First-principles data

Fe₅Ti₄Zr in P4/mmm, #123 by DFT (r2SCAN) => total spin moment 3.1 μB per formula unit